Computed values

Q: What does r²SCAN give for hexagonal Zr10Si3Sb3 [P-62m]?
A: The unscreened free-electron (Drude) plasma energy is 2.61 eV, the smallest eigenvalue of the unscreened plasma frequency tensor is 1.66 eV, the lowest-energy plasmon is 17.37 eV, the solar absorptance αs (opaque) is 46 %, the T_lum (film thickness 10 nm) is 26 % and the width of the hyperbolic frequency range is 0.00 eV.

Task: estimate the r²SCAN result for hexagonal Sn2Pd4LaSr [P-6m2].
Answer: unscreened free-electron (Drude) plasma energy 5.29 eV, smallest eigenvalue of the unscreened plasma frequency tensor 2.97 eV, lowest-energy plasmon 11.21 eV, Q_LSP (−ε′/ε″) at 633 nm 0.13, solar absorptance αs (opaque) 42 % and T_lum (film thickness 10 nm) 48 %

Task: estimate the r²SCAN result for orthorhombic CuSrP2 [Cmcm].
Answer: unscreened free-electron (Drude) plasma energy 5.62 eV, smallest eigenvalue of the unscreened plasma frequency tensor 1.23 eV, lowest-energy plasmon 14.73 eV, solar absorptance αs (opaque) 44 % and width of the hyperbolic frequency range 1.31 eV

Task: estimate the r²SCAN result for Au6InSb [P4/mmm].
Answer: unscreened free-electron (Drude) plasma energy 5.98 eV, smallest eigenvalue of the unscreened plasma frequency tensor 5.34 eV, Q_LSP (−ε′/ε″) at 633 nm 0.94, solar absorptance αs (opaque) 26 %, T_lum (film thickness 10 nm) 24 % and width of the hyperbolic frequency range 0.00 eV

Task: estimate the r²SCAN result for monoclinic AlAu11La [C2/m].
Answer: unscreened free-electron (Drude) plasma energy 4.41 eV, smallest eigenvalue of the unscreened plasma frequency tensor 3.71 eV, Q_LSP (−ε′/ε″) at 633 nm 0.70, solar absorptance αs (opaque) 32 %, T_lum (film thickness 10 nm) 31 % and width of the hyperbolic frequency range 0.00 eV

Q: What does r²SCAN give for RhSi4P4 [P1]?
A: The unscreened free-electron (Drude) plasma energy is 3.03 eV, the smallest eigenvalue of the unscreened plasma frequency tensor is 2.43 eV, the solar absorptance αs (opaque) is 61 %, the T_lum (film thickness 10 nm) is 58 %, the width of the hyperbolic frequency range is 0.00 eV and the mean imaginary dielectric constant ε₂ due to interband transitions at wavelengths of 800 to 2500 nm is 12.

Q: What does r²SCAN give for cubic IrNiHfMg [F-43m]?
A: The unscreened free-electron (Drude) plasma energy is 5.49 eV, the lowest-energy plasmon is 14.81 eV, the Q_LSP (−ε′/ε″) at 633 nm is 0.24, the solar absorptance αs (opaque) is 41 %, the T_lum (film thickness 10 nm) is 44 % and the mean imaginary dielectric constant ε₂ due to interband transitions at wavelengths of 800 to 2500 nm is 35.

Task: estimate the r²SCAN result for orthorhombic SnAg3Y2 [Fmmm].
Answer: unscreened free-electron (Drude) plasma energy 3.21 eV, smallest eigenvalue of the unscreened plasma frequency tensor 3.08 eV, lowest-energy plasmon 11.81 eV, Q_LSP (−ε′/ε″) at 633 nm 0.38, solar absorptance αs (opaque) 43 % and T_lum (film thickness 10 nm) 38 %

Q: What does r²SCAN give for La2Sc2As2O [I4/mmm]?
A: The unscreened free-electron (Drude) plasma energy is 2.72 eV, the smallest eigenvalue of the unscreened plasma frequency tensor is 1.96 eV, the lowest-energy plasmon is 13.42 eV, the Q_LSP (−ε′/ε″) at 633 nm is 0.26, the solar absorptance αs (opaque) is 55 % and the T_lum (film thickness 10 nm) is 60 %.

Q: What does r²SCAN give for orthorhombic AlNiCu2 [Pmmn]?
A: The unscreened free-electron (Drude) plasma energy is 6.81 eV, the smallest eigenvalue of the unscreened plasma frequency tensor is 6.07 eV, the lowest-energy plasmon is 16.44 eV, the Q_LSP (−ε′/ε″) at 633 nm is 0.71, the solar absorptance αs (opaque) is 31 % and the T_lum (film thickness 10 nm) is 32 %.

Q: What does r²SCAN give for orthorhombic InAg3Sr4 [Pmm2]?
A: The unscreened free-electron (Drude) plasma energy is 3.09 eV, the smallest eigenvalue of the unscreened plasma frequency tensor is 2.47 eV, the lowest-energy plasmon is 8.81 eV, the Q_LSP (−ε′/ε″) at 633 nm is 0.84, the solar absorptance αs (opaque) is 35 % and the T_lum (film thickness 10 nm) is 47 %.

Q: What does r²SCAN give for cubic GaNiFeTi [F-43m]?
A: The unscreened free-electron (Drude) plasma energy is 3.27 eV, the lowest-energy plasmon is 16.08 eV, the solar absorptance αs (opaque) is 47 %, the T_lum (film thickness 10 nm) is 22 % and the mean imaginary dielectric constant ε₂ due to interband transitions at wavelengths of 800 to 2500 nm is 32.

Q: What does r²SCAN give for orthorhombic PtTbGe2 [Immm]?
A: The unscreened free-electron (Drude) plasma energy is 3.49 eV, the smallest eigenvalue of the unscreened plasma frequency tensor is 2.48 eV, the lowest-energy plasmon is 16.67 eV, the solar absorptance αs (opaque) is 49 %, the T_lum (film thickness 10 nm) is 25 % and the width of the hyperbolic frequency range is 0.00 eV.

Q: What does r²SCAN give for tetragonal AuW4Ta5 [P4/mmm]?
A: The unscreened free-electron (Drude) plasma energy is 4.43 eV, the smallest eigenvalue of the unscreened plasma frequency tensor is 3.51 eV, the lowest-energy plasmon is 23.31 eV, the Q_LSP (−ε′/ε″) at 633 nm is 0.13, the solar absorptance αs (opaque) is 38 % and the T_lum (film thickness 10 nm) is 23 %.

Task: estimate the r²SCAN result for orthorhombic Al6Ni5Mg [Cmmm].
Answer: unscreened free-electron (Drude) plasma energy 5.44 eV, smallest eigenvalue of the unscreened plasma frequency tensor 5.08 eV, lowest-energy plasmon 17.25 eV, solar absorptance αs (opaque) 41 %, T_lum (film thickness 10 nm) 24 % and width of the hyperbolic frequency range 0.00 eV

Task: estimate the r²SCAN result for orthorhombic Ga4Rh5Ca2 [Fmmm].
Answer: unscreened free-electron (Drude) plasma energy 3.01 eV, smallest eigenvalue of the unscreened plasma frequency tensor 2.14 eV, lowest-energy plasmon 12.12 eV, Q_LSP (−ε′/ε″) at 633 nm 0.37, solar absorptance αs (opaque) 40 % and T_lum (film thickness 10 nm) 35 %